Simulation summary

## β-V₂Cu₂O₇, temperature: 300 K
r²SCAN results
force from third-order IFCs as % of that from second-order IFCs at classical thermal displacements: 16

## MnCr2Se4 (C2/m), at 600 K
r²SCAN results
force from third-order IFCs as % of that from second-order IFCs at classical thermal displacements: 25
percentage contribution of four-phonon processes to the scattering of heat-carrying phonons: 13
coherence contribution to lattice thermal conductivity in percent: 10

## BiGa₂AlB₄O₁₂ (C2), temperature: 300 K
r²SCAN results
force from third-order IFCs as % of that from second-order IFCs at classical thermal displacements: 12
percentage contribution of four-phonon processes to the scattering of heat-carrying phonons: 5
coherence contribution to lattice thermal conductivity in percent: 7

## Lu2Si2O7 (C2/m), at 300 K
r²SCAN results
force from third-order IFCs as % of that from second-order IFCs at classical thermal displacements: 13
percentage contribution of four-phonon processes to the scattering of heat-carrying phonons: 12
coherence contribution to lattice thermal conductivity in percent: 2

## Ba4AgSb3O12 (Im-3m), at 300 K
r²SCAN results
force from third-order IFCs as % of that from second-order IFCs at classical thermal displacements: 18
percentage contribution of four-phonon processes to the scattering of heat-carrying phonons: 22
coherence contribution to lattice thermal conductivity in percent: 36

## CoAs2 (P21/c), at 600 K
r²SCAN results
force from third-order IFCs as % of that from second-order IFCs at classical thermal displacements: 18
percentage contribution of four-phonon processes to the scattering of heat-carrying phonons: 9
coherence contribution to lattice thermal conductivity in percent: 2

## Al₂Bi₂SrO₇ (R32), temperature: 300 K
r²SCAN results
force from third-order IFCs as % of that from second-order IFCs at classical thermal displacements: 16

## CaSrN₂ (C2/m), temperature: 300 K
r²SCAN results
force from third-order IFCs as % of that from second-order IFCs at classical thermal displacements: 19
percentage contribution of four-phonon processes to the scattering of heat-carrying phonons: 5

## CuGdS₂ (P2₁/c), temperature: 300 K
r²SCAN results
force from third-order IFCs as % of that from second-order IFCs at classical thermal displacements: 20
percentage contribution of four-phonon processes to the scattering of heat-carrying phonons: 17
coherence contribution to lattice thermal conductivity in percent: 13